{"formula": "Tl2HfI2Br4", "sg": "#12", "xc": "r2SCAN+rVV10", "electrons per atom (filled shells, Br 4p)": 5.3, "band centre from the valence band top (filled shells, Br 4p) [eV]": -1.89}
{"formula": "TiSb2", "sg": "I4/mcm", "case": "holes", "xc": "HSE06 with spin–orbit coupling", "highest power factor over relaxation time (300 K) [×10¹⁰ W/(m K² s)]": 1.0, "highest power factor over relaxation time (600 K) [×10¹⁰ W/(m K² s)]": 4.6, "highest power factor over relaxation time (900 K) [×10¹⁰ W/(m K² s)]": 9.5}
{"formula": "RbNaHgCl4", "sg": "P21/m", "xc": "r2SCAN+rVV10", "calculated least direct gap with spin-orbit coupling [eV]": 3.20}
{"formula": "CS14", "sg": "#166", "case": "at 0.5 GPa", "xc": "HSE06+D3", "calculated smallest direct gap [eV]": 3.674}
{"formula": "Ti2Au3", "sg": "C2/m", "xc": "r2SCAN", "lattice constant a [Å]": 9.110, "lattice constant b [Å]": 4.028, "lattice constant c [Å]": 6.476, "density [g/cm³]": 13.49, "mean distance to the nearest neighbour [Å]": 2.829, "β of the conventional cell [°]": 134.6}
{"formula": "Co3CrO8", "sg": "#12", "xc": "r2SCAN+U+rVV10", "other spins edge below the valence band top [eV]": 0.33, "other spins edge above the conduction band bottom [eV]": 0.57}
{"formula": "rock-salt SrSe", "sg": "Fm-3m", "xc": "PBE+D3", "TO phonon at Γ [cm⁻¹]": 138, "measured": "zone-centre TO phonon = 141 cm⁻¹"}
{"formula": "natisite-type Li2TiSiO5", "xc": "r2SCAN", "remark": "has imaginary modes; without LO-TO splitting", "highest zone-center phonon frequency [cm-1]": 1007}